DFT results

formula; space group; functional; unit-cell volume (hexagonal axes) [Å³]; number of formula units Z
rhombohedral Ta2Nb2C3; No. 160; r2SCAN meta-GGA; 260.3; 3